First-principles data

Crystal & Symmetry & Case & Functional & γ$_{surf}$ [J/m2] \\
\hline
CoNiPt$_{2}$ & R-3m & (11-20) facet, 8.0 Å film & PBEsol & 2.44 \\
KTi5Se8 & C2/m & (20-1) surface, ending in half a plane of K over Se & r²SCAN & 0.23 \\
MgNSc$_{3}$ & Pm-3m & (110) facet & r²SCAN & 1.83 \\
Au$_{2}$Mg$_{3}$Zn & P-3m1 & (10-10) facet & r²SCAN & 0.96 \\